Compound & Space group & Case & Method & Remark & Result & experiment \\
\hline
monoclinic Zn$_{2}$NiSc$_{8}$ & C2/m, monoclinic & - & r2SCAN & - & atomic volume 20.8 Å³/atom & - \\
rhombohedral Ge$_{8}$Te$_{7}$Se & R3m, rhombohedral & - & r2SCAN+rVV10 & - & effective mass of electrons 0.21 m_e & - \\
tetragonal IrLiSb & P4/nmm, tetragonal & - & r2SCAN & - & reflectance at 450 nm 40 %; reflectance at 550 nm 46 %; reflectance at 633 nm 46 %; reflectance at 650 nm 46 % & - \\
triclinic C$_{10}$H$_{12}$CdN$_{10}$O$_{12}$ & P$\bar{1}$, triclinic & - & r2SCAN+rVV10 & - & electron occupation of the 4d subshell per cadmium atom 10; cadmium 4d band centre (filled states only, valence band top at zero) -6.39 eV; electron occupation of the 2p subshell per carbon atom 2.2; carbon 2p band centre (filled states only, valence band top at zero) -5.64 eV; electron occupation of the 2p subshell per oxygen atom 4.7; oxygen 2p band centre (filled states only, valence band top at zero) -3.39 eV & - \\
orthorhombic Sr$_{3}$P & Pnma, orthorhombic & - & r2SCAN+rVV10 & - & Bader partial charge averaged over P sites -2.18 e & - \\
triclinic Fe$_{2}$V$_{4}$Zr$_{3}$ & P$\bar{1}$, triclinic & - & PBEsol+DMFT at 600 K with a fixed double counting, paramagnetic & - & charge gap of the paramagnetic DMFT solution 0.0 eV; DMFT mass renormalization 1.37; DMFT Sommerfeld coefficient per mole of formula units 31.1 mJ/(mol K²); largest unscreened (instantaneous) local moment along one axis within DMFT 1.94 μB; DMFT local moment m$_{loc}$ on long timescales 0.61 μB & - \\
hexagonal Ru$_{2}$Ba$_{5}$O$_{9}$Br$_{2}$ & P6$_{3}$/mmc, hexagonal & - & r2SCAN & - & V$_{zz}$(Ru) -0.95 ×10²¹ V/m²; ruthenium electric field gradient (EFG) asymmetry parameter 0.09; absolute value of eQV_zz/h at the ruthenium nucleus 10.5 MHz; highest Ru NQR frequency 3.16 MHz; V$_{zz}$(Br) 0.04 ×10²¹ V/m²; bromine electric field gradient (EFG) asymmetry parameter 0.29 & - \\
triclinic C$_{6}$H$_{12}$Ga$_{4}$O$_{18}$P$_{6}$(011) surface & P$\bar{1}$, triclinic & terminated by a half layer of O, with O, P, H, GaHO, a half layer of O and C beneath, from the bulk band edges & r2SCAN+rVV10 & - & surface ionisation energy 10.53 eV & - \\
tetragonal Al$_{6}$ZrHf & I4mm, tetragonal & - & r2SCAN & - & absorptive part ε$_{2}$ of the interband dielectric function averaged from 800 to 2500 nm 24 & - \\
monoclinic Bi$_{2}$Ga$_{2}$Au$_{3}$ & C2/m, monoclinic & - & r2SCAN & - & atomic volume 24.1 Å³/atom & - \\
Tl3PbIn3Br8 & R-3m & - & HSE06 & - & computed smallest direct band-gap energy E$_{g}$,dir 2.19 eV; computed E$_{g}$^SOC 2.06 eV; computed direct gap E$_{g}$,dir with spin-orbit coupling included 2.06 eV & - \\
tetragonal AlPt$_{4}$Y$_{2}$Si$_{3}$ & P$\bar{4}$m2, tetragonal & - & r2SCAN & - & imaginary part of the interband dielectric function at 0.5 eV 64; imaginary part of the interband dielectric function at 0.75 eV 31; imaginary part of the interband dielectric function at 1 eV 23; imaginary part of the interband dielectric function at 1.25 eV 22; imaginary part of the interband dielectric function at 1.5 eV 16; imaginary part of the interband dielectric function at 2 eV 10 & - \\
beta-Ca2SiO4 & P21/c & at 300 K & r2SCAN & - & size of cubic forces relative to harmonic forces in per cent for classical thermal motion 15; 4ph percentage of the scattering rate of heat-carrying modes 12; wave-like tunneling share of κ$_{L}$ in percent 24 & - \\
monoclinic La$_{2}$SiO$_{4}$CN$_{2}$ & P2$_{1}$/c, monoclinic & - & r2SCAN & - & enthalpy of formation -2.61 eV per atom & - \\
tetragonal Cd$_{2}$SiGeN$_{4}$ & I$\bar{4}$, tetragonal & 3:3 superlattice & TM & - & atomic volume 12.4 Å³/atom & - \\
orthorhombic NiSi$_{2}$ & Cmce, orthorhombic & - & rVV10 & - & DOS near E$_{F}$ (about ±0.4 eV) 0.332 states/eV per atom & - \\
tetragonal SnMgAg$_{2}$S$_{4}$ & P$\bar{4}$2m, tetragonal & magnesium on the silver site & HSE06 & further charges may be stable & (+/0) CTL above the VBM 1.55 eV; (+/0) CTL below the CBM 0.04 eV & - \\
monoclinic Al$_{2}$GaInO$_{6}$ & C2/c, monoclinic & - & r2SCAN & - & 11 component of the elastic stiffness tensor in Voigt notation 228 GPa; 12 component of the elastic stiffness tensor in Voigt notation 71.8 GPa; 13 component of the elastic stiffness tensor in Voigt notation 66.0 GPa; 22 component of the elastic stiffness tensor in Voigt notation 188 GPa; 23 component of the elastic stiffness tensor in Voigt notation 105 GPa; 33 component of the elastic stiffness tensor in Voigt notation 232 GPa & - \\
YScCu2O2Te2 & P4mm & - & r2SCAN+D3(BJ)-ATM & - & wavenumber of the lowest-lying optical phonon at the Brillouin zone centre (negative if imaginary) 51.46 cm⁻¹; average ε$_{∞}$ 9.276; mean long-wavelength refractive index 3.046 & - \\
trigonal AlSiP & P3m1, trigonal & n-type carriers & HSE06+SOC & - & peak τ-scaled power factor σS²/τ at 300 K 11 ×10¹⁰ W/(m K² s); peak τ-scaled power factor σS²/τ at 600 K 36 ×10¹⁰ W/(m K² s); peak τ-scaled power factor σS²/τ at 900 K 74 ×10¹⁰ W/(m K² s) & - \\
triclinic MgS$_{2}$O$_{6}$·6H$_{2}$O & P$\bar{1}$, triclinic & - & r2SCAN+rVV10 & - & energy above hull (E$_{hull}$) 32 meV per atom; cohesion energy 3.92 eV per atom; mass density 1.75 g/cc & MgS2O6(H2O)6 (phase not stated): density = 1.666 g/cm³ \\
tetragonal W$_{2}$LuNaO$_{8}$ & I$\bar{4}$, tetragonal & - & DD-r2SCANH with spin-orbit coupling & - & excess of the smallest direct bandgap over the fundamental bandgap at the DD-r2SCANH level 0.00 eV & - \\
C19H11F3FeO4 & P-1 & - & r2SCAN+rVV10 & - & energy above hull (E$_{hull}$) 298 meV per atom; cohesion energy 5.38 eV per atom; mass density 1.71 g/cc & - \\
monoclinic ZrScCa$_{2}$Sb$_{4}$ & P2/m, monoclinic & - & r2SCAN+rVV10 & - & electronic density of states at the Fermi level N(E$_{F}$) 0.27 per eV per atom & - \\
La2Pd5Ga & I4mm & - & r2SCAN & - & absolute value of eQV_zz/h at the gallium nucleus 49.1 MHz; highest Ga NQR frequency 24.6 MHz & - \\
Mg2AgN & Cmcm & - & r2SCAN & - & partial DOS of Ag 4d states at E$_{F}$ per eV and Ag atom 0.028; partial DOS of N 2p states at E$_{F}$ per eV and N atom 0.18 & - \\
Rb6Ba2CaI12 & R-3 & (10-11) surface & r2SCAN & - & specific surface energy 0.14 J m-2 & - \\
cubic Mn$_{4}$NiCuSe$_{8}$ & F$\bar{4}$3m, cubic & - & r2SCAN+SOC & - & orbital moment of Cu for a-axis magnetisation 0.010 μB; orbital moment of Ni for a-axis magnetisation 0.087 μB; orbital moment of Mn for a-axis magnetisation 0.017 μB & - \\
rhombohedral In$_{3}$Bi$_{3}$Se$_{8}$ & R$\bar{3}$m, rhombohedral & - & r2SCAN+rVV10 & - & vibrational Helmholtz energy A$_{vib}$ at 50 K 17 meV per atom; vibrational Helmholtz energy A$_{vib}$ at 100 K 8 meV per atom; vibrational Helmholtz energy A$_{vib}$ at 200 K -24 meV per atom; vibrational Helmholtz energy A$_{vib}$ at 298 K -68 meV per atom; vibrational Helmholtz energy A$_{vib}$ at 600 K -246 meV per atom; vibrational Helmholtz energy A$_{vib}$ at 1000 K -543 meV per atom & - \\
orthorhombic Ga$_{4}$RhBa & Pmma, orthorhombic & - & r2SCAN & - & plasma frequency ω$_{p}$ 3.85 eV; Fermi-surface rms average of v$_{F}$ 5.92 ×10⁵ m/s; ρ$_{0λ}$ product 20.7 ×10⁻¹⁶ Ω m²; plasma frequency along the direction where it is lowest 3.22 eV; maximum plasma energy ħω_p 4.44 eV; ρλ product along the best axis 16.3 ×10⁻¹⁶ Ω m² & - \\
tetragonal Au$_{5}$Ca$_{2}$Si$_{2}$ & P4/mmm, tetragonal & - & r2SCAN & - & 11 component of the elastic stiffness tensor in Voigt notation 119 GPa; 12 component of the elastic stiffness tensor in Voigt notation 66.8 GPa; 13 component of the elastic stiffness tensor in Voigt notation 81.1 GPa; 33 component of the elastic stiffness tensor in Voigt notation 125 GPa; 44 component of the elastic stiffness tensor in Voigt notation 4.3 GPa; 66 component of the elastic stiffness tensor in Voigt notation 15.9 GPa & - \\
tetragonal AgV$_{7}$ & I4/mmm, tetragonal & - & HSE06 & - & computed energy gap 0.00 eV & - \\